Calculated properties

| Compound | Space group | System | Theory | Result |
|---|---|---|---|---|
| CsAgSiF6 | P312 | - | HSE06 hybrid DFT | calculated E_gap 5.45 eV |
| K2MgU3O11 | R-3c | - | r2SCAN meta-GGA | atomic volume 14.4 Å^3/atom |
| D1a WNi4(1 1 0) surface | - | Ni termination above Ni and W | r2SCAN meta-GGA | γ_surf 2.91 J/m2 |
| KMnRuO6 | P312 | - | r2SCAN meta-GGA | effective mass of electrons 6.00 m0 |
| V5Ru4Co | P4/mmm | - | PBEsol+DMFT | largest long-lived d-shell local moment in the paramagnetic state 0.860 μB; largest equal-time local magnetic moment of any d shell 1.929 μB; quasiparticle mass renormalization 1.748 |
| perovskite rubidium copper trifluoride | I4/mcm | - | r2SCAN meta-GGA | shear modulus 29.1 GPa; Young's modulus (Y) 73.2 GPa; Poisson's ratio 0.26; density 4.82 g cm⁻³; hydrostatic bulk modulus 46.5 GPa; AU 0.58 |
| Ti2N on c-BN(001) | - | - | r2SCAN meta-GGA | interfacial energy γ 2.36 J/m2 |
| Ba3Ir3In | Cmcm | - | r2SCAN meta-GGA | ε″ (interband, 3 eV) 12; ε″ (interband, 5 eV) 5.5 |